According to r²SCAN, a Si0.8Nd0.2O1.9/4H-SiC gate stack (remark: a learned potential made the glass) has an insulator density of 3.205 g/cm³ and an insulator's optical permittivity of 2.497.

At the r²SCAN level, a B0.9Pr0.1O1.5/GaN gate stack (remark: a learned potential made the glass) shows an insulator density of 2.251 g/cm³ and an insulator's optical permittivity of 2.210.

At the r²SCAN level, amorphous Ca0.6La0.4O1.2 on 4H-SiC (remark: a learned potential made the glass) shows an insulator density of 4.189 g/cm³ and an insulator's optical permittivity of 3.529.

According to r²SCAN, a Zr0.9Ta0.1O2.05/4H-SiC gate stack (remark: a learned potential made the glass) has an insulator density of 5.495 g/cm³ and an insulator's optical permittivity of 4.392.

According to r²SCAN, a La2Sn2O7/4H-SiC gate stack (remark: a learned potential made the glass) has an insulator density of 6.248 g/cm³ and an insulator's optical permittivity of 4.006.

According to r²SCAN, amorphous B2Si2O7 on 4H-SiC (remark: a learned potential made the glass) has an insulator density of 1.890 g/cm³ and an insulator's optical permittivity of 2.024.

At the r²SCAN level, a Be0.8Al0.2O1.1/InGaAs2 gate stack (remark: a learned potential made the glass; this method failed its lab check) shows an insulator density of 2.464 g/cm³ and an insulator's optical permittivity of 2.612.

At the r²SCAN level, a Ta0.9La0.1O2.4/Si gate stack (remark: a learned potential made the glass; this method failed its lab check) shows an insulator density of 7.070 g/cm³ and an insulator's optical permittivity of 4.065.